Compound; Space group; Case; Functional; Result
defect stannite cadmium indium telluride; -; -; r²SCAN; lowest optical phonon frequency at Γ (imaginary shown as negative) 45.33 cm-1
Ta3TiV2Pt2; I4mm; -; PBEsol; lowest optical phonon frequency at Γ (imaginary shown as negative) 41.52 cm-1
Pt5Au; P4/mmm; -; r²SCAN; lowest optical phonon frequency at Γ (imaginary shown as negative) 41.45 cm-1
V2SiMoC4; P3m1; (0001) in-plane biaxial strain of -1.5%; r²SCAN; lowest optical phonon frequency at Γ (imaginary shown as negative) 73.81 cm-1
SrAlInSnO6; R3; -; r²SCAN+D3(BJ)-ATM; "lowest optical phonon frequency at Γ (imaginary shown as negative) 133.8 cm-1; orientationally averaged electronic relative permittivity εr,∞ 3.861; mean long-wavelength refractive index 1.965; birefringence (ne − no) -0.015"
CsSnH; P21/m; -; vdW-DF-C09; lowest optical phonon frequency at Γ (imaginary shown as negative) 51.99 cm-1
ZrTiZn4; F-43m; (001) in-plane biaxial strain of +0.75%; PBEsol; lowest optical phonon frequency at Γ (imaginary shown as negative) 100.7 cm-1
Y4Au3Li; P4/mmm; -; HSEsol; lowest optical phonon frequency at Γ (imaginary shown as negative) 40.19 cm-1